[r2SCAN+D4] monoclinic P₄S₄ (space group P2₁, monoclinic): density = 2.12 g/cm³; vs experiment: P4S4 (α, C2/c): density = 2.22 g/cm³
[r2SCAN+U] Ni5Te2O12 (space group R-3): density = 6.29 g/cm³, energy above the lowest-energy combination of other phases = 55 meV per atom